Simulation summary

orthorhombic strontium zirconate (Pnma, No. 62) by r2SCAN → Eg (r2SCAN, 300 K) 3.65 eV